## cubic CuSn2 intermetallic (Fm-3m)
r2SCAN meta-GGA results
unit cell volume: 265.3 Å³
number of atoms in the cell: 12

## orthorhombic ZrPd2Cu intermetallic (Pmmn)
r2SCAN meta-GGA results
unit cell volume: 124.3 Å³
number of formula units Z: 2
volume per atom: 15.54 Å³